Computed values

formula, space group, method, ΔEf [eV atom⁻¹]
TlCu(CO3)(OH), P63/m, r2SCAN+U+rVV10, -1.18